DFT results

Compound, Symmetry, Method, Result
Y2CoNi, No. 123, PBEsol+DMFT, electronic heat capacity coefficient γ 18.736 mJ/(mol K²)
CuInSnS4, Imma, first-order quasi-harmonic phonons in HSE06 (with r2SCAN's k-mesh correction), mean linear thermal expansion at 300 K by HSE06 13.5 10⁻⁶/K; mean linear thermal expansion from 300 to 1000 K by HSE06 14.3 10⁻⁶/K; mean Grüneisen parameter at 300 K by HSE06 1.62; thermal pressure coefficient at 300 K by HSE06 2.92 MPa/K; Reuss bulk modulus at 300 K by HSE06 69.0 GPa; heat capacity at constant pressure at 300 K by HSE06 163.1 J/(mol K)
Sc2GaAlC, No. 123, r2SCAN, energy above hull 43 meV/atom; cohesive energy 5.04 eV/atom; states at Fermi level 0.12 per eV per atom; unenhanced Sommerfeld coefficient 1.40 mJ/(mol K²); density 4.12 g/cm³
Ca4Ta2O9, P21/c, r2SCAN, vibrational entropy (50 K) 18 J/(mol K); vibrational entropy (100 K) 74 J/(mol K); vibrational entropy (200 K) 200 J/(mol K); vibrational entropy (298 K) 308 J/(mol K); vibrational entropy (600 K) 536 J/(mol K); vibrational entropy (1000 K) 718 J/(mol K)